First-principles data

crystal & method & remark & result \\
\hline
largely disordered Ti$_3$Ni gate on ZrO$_2$, with 2 O/nm² at the interface & r2SCAN & a learned potential made the glass; this method failed its lab check & effective work function 3.584 eV \\
largely disordered TlZr gate on Al$_2$O$_3$, with 4.5 O/nm² at the interface & r2SCAN & a learned potential made the glass; this method failed its lab check & effective work function 3.699 eV \\
crystalline Nb$_3$Cr gate on ZrO$_2$ & r2SCAN & a learned potential made the glass; this method failed its lab check & effective work function 3.712 eV \\
crystalline Ti$_3$W gate on ZrO$_2$, with 7 O/nm² at the interface & r2SCAN & a learned potential made the glass; this method failed its lab check & effective work function 3.667 eV \\
Pd$_3$Ti gate on SiO$_2$ & r2SCAN & a learned potential made the glass & effective work function 4.43 eV; separated-electrode WF 4.49 eV; ideal work of separation with unrelaxed surfaces 0.596 J/m^2 \\
HfNi gate on HfO$_2$ & r2SCAN & a learned potential made the glass; this method failed a lab check: effective work function on HfO₂ & effective work function 3.487 eV \\
crystalline CuW gate on ZrO$_2$, with 2 O/nm² at the interface & r2SCAN & a learned potential made the glass; this method failed its lab check & effective work function 4.061 eV \\
largely disordered Ba gate on ZrO$_2$, with 7 O/nm² at the interface & r2SCAN & a learned potential made the glass; this method failed its lab check & effective work function 3.548 eV \\
largely disordered Ca gate on Al$_2$O$_3$, with 4.5 O/nm² at the interface & r2SCAN & a learned potential made the glass; this method failed its lab check & effective work function 3.127 eV \\
crystalline RuTi on amorphous Al2O3 with 4.5 O/nm² between them & r2SCAN & a learned potential made the glass; this method failed its lab check & effective work function 4.106 eV \\
TiSi$_3$ gate on Al$_2$O$_3$ & r2SCAN & a learned potential made the glass; this method failed a lab check: effective work function on HfO₂ & effective work function 4.16 eV \\
crystalline WZrN$_2$ gate on ZrO$_2$, with 2 O/nm² at the interface & r2SCAN & a learned potential made the glass; this method failed its lab check & effective work function 3.814 eV \\